[r2SCAN+rVV10 with HSE06 band edges] P-6m2 LiPd(10-10) on P2/c YTaO4(010) (remark: this method failed a lab check: a barrier's change between two metals on one substrate): electron barrier = 0.919 eV, hole barrier = 4.71 eV
[r2SCAN+rVV10 with HSE06 band edges] Tl(0001) on MgWO4(010) (wolframite structure): electron barrier = 0.52 eV
[r2SCAN+rVV10 with HSE06 band edges] rock-salt LiF(100) with an orthorhombic BaPd(010) overlayer (remark: this method failed a lab check: a barrier's change between two metals on one substrate): electron barrier = 3.81 eV, hole barrier = 8.04 eV
[r2SCAN+rVV10 with HSE06 band edges] cubic Ba₂MgWO₆(100) with a fcc Au(100) overlayer, fit 2 (remark: this method failed a lab check: a barrier's change between two metals on one substrate): electron barrier = 1.77 eV, hole barrier = 2.52 eV
[r2SCAN+rVV10 with HSE06 band edges] SiC(110) [F-43m] with a cementite-type Cr₃C(010) overlayer (remark: this method failed a lab check: a barrier's change between two metals on one substrate): electron barrier = 0.43 eV, hole barrier = 1.80 eV
[r2SCAN with HSE06 band edges] TiAl/Ge(100) Schottky junction (remark: this method failed its lab check): electron barrier = 0.43 eV, hole barrier = 0.22 eV
[r2SCAN with HSE06 band edges] Ca/SiGe(100) Schottky junction: electron barrier = 0.24 eV, hole barrier = 0.80 eV
[r2SCAN with HSE06 band edges] TiAl2 on AlP(110) (remark: this method failed its lab check): electron barrier = 0.53 eV, hole barrier = 1.72 eV
[r2SCAN+rVV10 with HSE06 band edges] Ag(110)/GaSe monolayer (remark: this method failed a lab check: a barrier's change between two contacts, against spectra): electron barrier = 0.529 eV, hole barrier = 2.459 eV
[r2SCAN] B_Si substitutional impurity at the NiSi(212)∥Si(001) interface, at a coverage of 1.69 × 10¹⁴ atoms cm⁻² (remark: the Fermi level reaches a band edge; an idealized interface; this method failed its lab check): electron barrier = 0.74 eV, hole barrier = 0.04 eV
[r2SCAN+rVV10 with HSE06 band edges] Zn(10-10)/ZrNCl monolayer (remark: this method failed a lab check: a barrier's change between two contacts, against spectra): electron barrier = 0.213 eV, hole barrier = 2.67 eV
[r2SCAN+rVV10 with HSE06 band edges] Ta(110) deposited on LiTaO₃(10−10): electron barrier = 0.753 eV
[r2SCAN with HSE06 band edges] ScCu/α-Ga₂O₃(0001) Schottky junction (remark: this method failed its lab check): electron barrier = -0.09 eV, hole barrier = 4.72 eV
[r2SCAN+rVV10 with HSE06 band edges] cubic Ca₃SnO(100) with a D022 NbGa₃(101) overlayer (remark: this method failed a lab check: a barrier's change between two metals on one substrate): electron barrier = 0.681 eV, hole barrier = -0.440 eV
[r2SCAN with HSE06 band edges] TiSi₂/Si(100) Schottky junction, with interfacial In (remark: this method failed its lab check): electron barrier = 0.53 eV, hole barrier = 0.59 eV
[r2SCAN with HSE06 band edges] WGe₂/AlGaN₂(000-1) Schottky junction (remark: this method failed its lab check): electron barrier = 1.25 eV, hole barrier = 2.94 eV